Simulation summary

| Compound | Symmetry | System | Functional | Remark | Result |
|---|---|---|---|---|---|
| Ge1 O6 Se2 | Pa-3 | - | r2SCAN | - | CBM effective mass 0.44 mₑ |
| Ti5NiSb3 | P63/mcm | dilute Cu solute | r2SCAN | it replaces Ni; with a chemical potential of -0.71 eV for the replaced atom | heat of solution with respect to the pure elemental solute -0.43 eV |
| Sr2Ir(OH)8 | P21/c | - | r2SCAN | - | modulus of elasticity in shear 30.7 GPa; Young's modulus 78.8 GPa; Poisson's ratio 0.28; volumetric mass density 4.63 g/cm^3; bulk modulus 59.9 GPa; universal elastic anisotropy index 0.08 |
| Na3ScF6 | P21/c | interstitial F, in the growth that favours it most | r2SCAN with HSE06 band edges | - | formation energy for EF in the middle of the band gap -0.54 eV |
| Ge1 Pt1 S2 Se1 | C2/m | - | r2SCAN+rVV10 and r2SCAN | - | dimensionless Fröhlich coupling strength for electrons 0.205; conduction-band polaron binding energy 7.1 meV; electron effective mass including polaronic renormalisation 0.43 mₑ; Fröhlich α (holes) 0.300; hole polaron stabilization energy 11 meV; effective mass of the hole polaron 0.91 mₑ |
| As2 Li1 Sn2 | R-3m | - | r2SCAN | - | atomic volume 23.8 Å³/atom |
| B3 Si1 Y2 | Fmmm | - | r2SCAN | - | interband ε2 at 0.5 eV 20; interband ε2 at 0.75 eV 7.6; interband ε2 at 1 eV 6.2; interband ε2 at 1.25 eV 6.1; interband ε2 at 1.5 eV 7.6; interband ε2 at 2 eV 12 |
| Zn2GaAl | C2/m | +2.4% biaxial strain in the (001) plane, other dimensions held | r2SCAN | - | theoretical bandgap energy 0.00 eV |